Formula	Space group	Case	Functional	Result
strontium gallium tin hydride SrGaSnH	P3m1	-	PET-OMAD-S (machine-learned potential)	minimum optical phonon frequency ω_min at the Γ point (imaginary modes negative) 107.0 cm-1; average linear CTE at 300 K 17.62 ppm/K; linear thermal expansivity normal to the c-axis at 300 K 13.99 ppm/K; c-axis coefficient of thermal expansion (CTE) at 300 K 24.89 ppm/K; overall Grueneisen parameter (T = 300 K) 1.310; isobaric heat capacity Cp at T = 300 K 82.12 J/(mol K)
matlockite-type SrFCl	P4/nmm	-	PET-OMAD-S (machine-learned potential)	minimum optical phonon frequency ω_min at the Γ point (imaginary modes negative) 104.5 cm-1; average linear CTE at 300 K 20.05 ppm/K; linear thermal expansivity normal to the c-axis at 300 K 31.42 ppm/K; c-axis coefficient of thermal expansion (CTE) at 300 K -2.695 ppm/K; overall Grueneisen parameter (T = 300 K) 1.580; isobaric heat capacity Cp at T = 300 K 71.91 J/(mol K)
L12 Pd3Au	-	-	PET-OMAD-S (machine-learned potential)	average linear CTE at 300 K 11.31 ppm/K; overall Grueneisen parameter (T = 300 K) 2.231; isobaric heat capacity Cp at T = 300 K 98.08 J/(mol K); S at 298.15 K 149.56 J/(mol K)
potassium gold sulfide KAu3S2	P-3m1	element: K	a learned potential, harmonic, at constant volume, on a structure that the potential relaxed and DFT didn't	harmonic phonon heat capacity at 298 K calculated with a machine-learned potential 140.4 J/(mol K)